Simulation summary

compound & space group & system & method & remark & result \\
\hline
Mg$_{3}$Sn$_{2}$O$_{7}$ & Cmc2$_{1}$ & - & r²SCAN & - & r2SCAN gap without the coupling 3.28 eV \\
Li$_{2}$NiFe$_{2}$O$_{5}$ & P-1 & - & r2SCAN+U & - & magnetic moment 1.00 μB per atom \\
cubic RbF(100)/tetragonal CuInSe$_{2}$(110) & - & - & r2SCAN+rVV10 with HSE06 band edges & - & valence offset (film less substrate) -3.41 eV; conduction offset (film less substrate) 3.59 eV \\
Zr$_{3}$MnGa$_{3}$Ge$_{2}$ & P-62m & - & r²SCAN & - & plasma frequency 1.76 eV; rms Fermi velocity 2.45 ×10⁵ m/s; resistivity times mean free path 42.9 ×10⁻¹⁶ Ω m²; lowest plasma frequency 1.64 eV; highest plasma frequency 1.97 eV; resistivity times mean free path along best axis 32.4 ×10⁻¹⁶ Ω m² \\
Y6ZnIn & I4/mmm & - & r²SCAN & - & plasma frequency 2.60 eV; rms Fermi velocity 4.05 ×10⁵ m/s; resistivity times mean free path 31.9 ×10⁻¹⁶ Ω m²; lowest plasma frequency 0.90 eV; highest plasma frequency 3.12 eV; resistivity times mean free path along best axis 22.6 ×10⁻¹⁶ Ω m² \\
K2LiF3 & C2/c & - & PBEsol & - & electron effective mass 0.60 electron masses \\
non-crystalline In$_{2}$O$_{3}$–MgO (58.7 mol% In$_{2}$O$_{3}$, 41.3 mol% MgO) & - & - & r2SCAN+rVV10 & a learned potential made the glass & Cahill-Pohl minimum thermal conductivity at 300 K 0.93 W/(m K); Cahill-Pohl minimum thermal conductivity at high temperature 1.0 W/(m K); longitudinal speed of sound 5.17 km/s; transverse speed of sound 2.60 km/s \\
(100) Bi$_{2}$O$_{2}$Se surface & C2/c & 12.4 Å film & HISS+SOC & doubtful: it includes the strain energy of another functional's geometry & surface energy 0.11 J/m² \\